CdCeCu2 (P6_3/mmc) was studied in r2SCAN (remark: another spin order may be lower), where its net magnetic moment equals 1.15 μB/formula unit.